formula & space group & system & functional & result \\
\hline
Li3LaSb2 & P-3m1 & face: (0 0 1) & a learned potential, on slabs that it relaxed and DFT didn't & area-weighted surface energy of the Wulff shape (MLIP-relaxed slabs, no DFT relaxation) 0.63 J/m2; relative area of the predominant {hkl} family on the equilibrium crystal shape (ECS), from MLIP-optimized slabs without DFT reoptimization 76 %; Wulff shape flatness (MLIP-relaxed slabs, no DFT relaxation) 1.19; equilibrium crystal shape (ECS) elongation from MLFF-relaxed slabs without DFT relaxation 1; Wulff particle sphericity Ψ (surface slabs relaxed by a machine-learning force field, not DFT) 0.85; area fraction of {001} facets in the Wulff shape (MLIP-relaxed slabs, no DFT relaxation) 21 % \\
Sm₂SeF₄ & R3̄m & - & a learned potential, on slabs that it relaxed and DFT didn't & area-weighted surface energy of the Wulff shape (MLIP-relaxed slabs, no DFT relaxation) 0.81 J/m2; relative area of the predominant {hkl} family on the equilibrium crystal shape (ECS), from MLIP-optimized slabs without DFT reoptimization 43 %; Wulff shape flatness (MLIP-relaxed slabs, no DFT relaxation) 1; equilibrium crystal shape (ECS) elongation from MLFF-relaxed slabs without DFT relaxation 1.15; Wulff particle sphericity Ψ (surface slabs relaxed by a machine-learning force field, not DFT) 0.93 \\
BaYF₅ & C2/c & - & a learned potential, on slabs that it relaxed and DFT didn't & area-weighted surface energy of the Wulff shape (MLIP-relaxed slabs, no DFT relaxation) 0.62 J/m2; relative area of the predominant {hkl} family on the equilibrium crystal shape (ECS), from MLIP-optimized slabs without DFT reoptimization 23 %; Wulff shape flatness (MLIP-relaxed slabs, no DFT relaxation) 1.14; equilibrium crystal shape (ECS) elongation from MLFF-relaxed slabs without DFT relaxation 1.17; Wulff particle sphericity Ψ (surface slabs relaxed by a machine-learning force field, not DFT) 0.92 \\
AuZrTe₅ & Cmcm & - & a learned potential, on slabs that it relaxed and DFT didn't & area-weighted surface energy of the Wulff shape (MLIP-relaxed slabs, no DFT relaxation) 0.28 J/m2; relative area of the predominant {hkl} family on the equilibrium crystal shape (ECS), from MLIP-optimized slabs without DFT reoptimization 57 %; Wulff shape flatness (MLIP-relaxed slabs, no DFT relaxation) 3.73; equilibrium crystal shape (ECS) elongation from MLFF-relaxed slabs without DFT relaxation 1.12; Wulff particle sphericity Ψ (surface slabs relaxed by a machine-learning force field, not DFT) 0.70 \\
Gd₃O₄Br & P4/mmm & - & a learned potential, on slabs that it relaxed and DFT didn't & area-weighted surface energy of the Wulff shape (MLIP-relaxed slabs, no DFT relaxation) 0.67 J/m2; relative area of the predominant {hkl} family on the equilibrium crystal shape (ECS), from MLIP-optimized slabs without DFT reoptimization 56 %; Wulff shape flatness (MLIP-relaxed slabs, no DFT relaxation) 2.38; equilibrium crystal shape (ECS) elongation from MLFF-relaxed slabs without DFT relaxation 1; Wulff particle sphericity Ψ (surface slabs relaxed by a machine-learning force field, not DFT) 0.81 \\